Computed values

We ran DFT (r2SCAN) on SrCo2Rh3 (space group P6/mmm) and found that its maximum local magnetic moment is 2.16 Bohr magnetons, its net magnetization is 0.00 T, its absolute DOS spin polarization at EF is 0.00 % and its magnetic energy difference ΔE = E_other − EFM (lowest-energy other order) is -5 meV per magnetic atom. When VTc(110) deposited on NiSb2(010) is calculated with r2SCAN+rVV10, the ideal work of separation (W_sep) is 2.57 J m⁻², the shortest interfacial contact distance is 2.59 Å and the contact potential difference is 0.0394 eV.